Calculated properties

BaIr2Ru (R3m), on the lattice of BaIr2Ni; DFT (PBEsol); lowest optical-branch frequency at the BZ center (negative for an imaginary mode) 53.18 cm^-1
rhombohedral nickel(II) stannate (R3̄), -0.75% [112̄0] uniaxial strain; DFT (PBEsol); net magnetic moment μ 0.4 Bohr magnetons per atom
tetragonal K₂ScAlO₄ (I4̄); r2SCAN shifted to the HSE06 gap; direct optical absorption onset E_onset at 1 μm⁻¹ 6.58 eV; calculated E_onset − Eg 1.12 eV; direct optical absorption onset E_onset at 10 μm⁻¹ 7.02 eV; coefficient of direct absorption for 589 nm light 0.00 per μm; ideal PCE at 0.5 μm absorber thickness (direct transitions only) 0.0 %
Al3InPAsSb2 (Amm2); r2SCAN+D3(BJ); harmonic mean of the directional hole effective masses 0.218 m₀